First-principles data

1. CdCsP3O9 (space group Pnma), Cs-on-Cd antisite, Δμ at the growth limit of lowest defect ΔHf: r2SCAN with HSE06 band edges (remark: further charges may be stable) formation energy with Fermi level in mid gap 1.38 eV